Calculated properties

1. KPrO2 [R-3m], holes: HSE Seebeck coefficient at room temperature and a carrier concentration of 1e+18 cm⁻³ 813 μV K⁻¹, Seebeck coefficient at room temperature and a carrier concentration of 1e+19 cm⁻³ 615 μV K⁻¹, Seebeck coefficient at room temperature and a carrier concentration of 1e+20 cm⁻³ 420 μV K⁻¹, Seebeck coefficient at room temperature and a carrier concentration of 1e+21 cm⁻³ 241 μV K⁻¹
2. β-Cd₃TeO₆, CB electrons: r2SCAN with spin–orbit coupling Seebeck coefficient at room temperature and a carrier concentration of 1e+18 cm⁻³ -314 μV K⁻¹, Seebeck coefficient at room temperature and a carrier concentration of 1e+19 cm⁻³ -136 μV K⁻¹, Seebeck coefficient at room temperature and a carrier concentration of 1e+20 cm⁻³ -36 μV K⁻¹
3. Ba₂TeO₅ [C2/c, #15], p-type transport: r2SCAN with spin–orbit coupling (remark: The holes are so heavy that they may hop rather than move in bands, which the calculation assumes) Seebeck coefficient at room temperature and a carrier concentration of 1e+18 cm⁻³ 741 μV K⁻¹, Seebeck coefficient at room temperature and a carrier concentration of 1e+19 cm⁻³ 543 μV K⁻¹, Seebeck coefficient at room temperature and a carrier concentration of 1e+20 cm⁻³ 348 μV K⁻¹, Seebeck coefficient at room temperature and a carrier concentration of 1e+21 cm⁻³ 173 μV K⁻¹
4. BaCa₂V₂O₈ [R3̄, #148], p-type transport: r2SCAN with spin–orbit coupling (remark: The holes are so heavy that they may hop rather than move in bands, which the calculation assumes) Seebeck coefficient at room temperature and a carrier concentration of 1e+18 cm⁻³ 823 μV K⁻¹, Seebeck coefficient at room temperature and a carrier concentration of 1e+19 cm⁻³ 625 μV K⁻¹, Seebeck coefficient at room temperature and a carrier concentration of 1e+20 cm⁻³ 426 μV K⁻¹, Seebeck coefficient at room temperature and a carrier concentration of 1e+21 cm⁻³ 228 μV K⁻¹